Calculated properties

## Ta2Mn3Fe (space group R-3m)
r2SCAN results
magnetic moment per formula unit: 0.00 μB

## skutterudite cobalt triphosphide
r2SCAN+rVV10 results
total magnetic moment: 0.00 μB/formula unit

## magnesium cadmium sulfide MgCd₄S₅ (space group I4̄)
r2SCAN+rVV10 results
net magnetic moment per formula unit: 0.00 μB

## beryllium molybdenum nitride Be₄MoN₄ (space group P6₃/mmc)
r2SCAN results
magnetic moment: 0.00 μB/formula unit